{"compound": "rhombohedral MgSnF6", "space_group": "#148", "method": "r2SCAN", "unit cell volume (hexagonal axes, 24 atoms) [Å³]": 321.6, "volume per atom [Å³]": 13.40}
{"compound": "GeSiO4", "space_group": "Cmmm", "method": "CHGNet 0.3.0 (machine-learned potential)", "unit cell volume [Å³]": 106.3, "number of atoms in the cell": 12}
{"compound": "cubic Ru2GaAl", "space_group": "#225", "method": "r2SCAN", "unit cell volume [Å³]": 214.1, "number of formula units Z": 4}
{"compound": "tetragonal BaMgPF", "space_group": "#129", "method": "r2SCAN", "unit cell volume (8 atoms) [Å³]": 177.5}
{"compound": "monoclinic Ba4PtAg", "space_group": "#12", "method": "r2SCAN", "unit cell volume [Å³]": 590.6, "number of formula units Z": 2}
{"compound": "Nb4Hg", "space_group": "I4/mmm", "method": "optB86b-vdW", "unit cell volume [Å³]": 182.8, "number of atoms in the cell": 10}
{"compound": "orthorhombic SrYMn2O6", "space_group": "#31", "method": "r2SCAN+U", "unit cell volume (Z = 2) [Å³]": 223.6, "volume per atom [Å³]": 11.18}
{"compound": "TeSe2", "space_group": "P-3m1", "method": "r2SCAN+rVV10", "unit cell volume (Z = 1) [Å³]": 82.29, "volume per atom [Å³]": 27.43}
{"compound": "orthorhombic TaW2MoSe8", "space_group": "#25", "method": "PBE+D3(BJ)", "unit cell volume (12 atoms) [Å³]": 241.5}
{"compound": "trigonal Ti2S3Te", "space_group": "#156", "method": "LDA", "unit cell volume (6 atoms) [Å³]": 115.6, "volume per atom [Å³]": 19.27}
{"compound": "Sc3InN4", "space_group": "C2/m", "method": "PBE", "unit cell volume (16 atoms) [Å³]": 189.7}
{"compound": "cubic Mg3HgSe4", "space_group": "#215", "method": "r2SCAN+rVV10", "unit cell volume (8 atoms) [Å³]": 213.8}
{"compound": "orthorhombic In2AlP3", "space_group": "#44", "method": "PBEsol", "unit cell volume [Å³]": 282.8, "number of atoms in the cell": 12}
{"compound": "tetragonal SrMgRh", "space_group": "#139", "method": "r2SCAN", "unit cell volume [Å³]": 291.7, "number of formula units Z": 4}
{"compound": "Ni2GeSb", "space_group": "P-6m2", "method": "HSE06", "unit cell volume (4 atoms) [Å³]": 61.36, "volume per atom [Å³]": 15.34}
{"compound": "Hf2Ni2AlSb", "space_group": "P-4m2", "method": "r2SCAN", "unit cell volume [Å³]": 214.8, "number of atoms in the cell": 12, "volume per atom [Å³]": 17.90}
{"compound": "trigonal Zr2PdNi3Al2", "space_group": "#156", "method": "optB86b-vdW", "unit cell volume [Å³]": 121.3, "number of atoms in the cell": 8}
{"compound": "orthorhombic WPdPt", "space_group": "#63", "method": "PBEsol", "unit cell volume [Å³]": 177.2, "number of formula units Z": 4, "volume per atom [Å³]": 14.77}
{"compound": "tetragonal SrIr2As2", "space_group": "#139", "method": "OFR2", "unit cell volume (Z = 2) [Å³]": 198.2}
{"compound": "orthorhombic LaNiCdSi", "space_group": "#65", "method": "r2SCAN", "unit cell volume [Å³]": 328.0, "number of formula units Z": 4}
{"compound": "rhombohedral Cr2Co2C", "space_group": "#166", "method": "vdW-DF2", "unit cell volume (hexagonal axes, Z = 3) [Å³]": 164.5}
{"compound": "orthorhombic Na3Ta2NbO9", "space_group": "#65", "method": "PBEsol", "unit cell volume [Å³]": 368.4, "number of atoms in the cell": 30, "volume per atom [Å³]": 12.28}
{"compound": "triclinic Cr3Rh3S8", "space_group": "#2", "method": "r2SCAN", "unit cell volume (Z = 1) [Å³]": 230.0}
{"compound": "tetragonal Sr2HfSnO6", "space_group": "#123", "method": "PBE", "unit cell volume [Å³]": 140.5, "number of atoms in the cell": 10}
{"compound": "VCuAl", "space_group": "P4/nmm", "method": "MACE-MPA-0 (machine-learned potential)", "unit cell volume [Å³]": 80.79, "number of atoms in the cell": 6}
{"compound": "rhombohedral graphite (C)", "method": "optPBE-vdW", "unit cell volume (hexagonal axes, 6 atoms) [Å³]": 54.23}
{"compound": "monoclinic CdHgSe2", "space_group": "#8", "method": "r2SCAN+SOC", "unit cell volume [Å³]": 464.8, "number of formula units Z": 4}
{"compound": "Sc2Al", "space_group": "P63/mmc", "method": "revPBE", "unit cell volume [Å³]": 130.9, "number of atoms in the cell": 6, "volume per atom [Å³]": 21.81}
{"compound": "Ag2MoO4", "space_group": "Fddd", "method": "r2SCAN", "unit cell volume (56 atoms) [Å³]": 861.8}
{"compound": "CuH", "space_group": "P63mc", "method": "PBE+D3(BJ)", "unit cell volume (4 atoms) [Å³]": 30.95}
{"compound": "TeSe", "space_group": "P1", "method": "r2SCAN+rVV10", "unit cell volume (6 atoms) [Å³]": 181.0}
{"compound": "monoclinic Pb2TeO5", "space_group": "#15", "method": "r2SCAN+rVV10", "unit cell volume [Å³]": 465.9, "number of formula units Z": 4}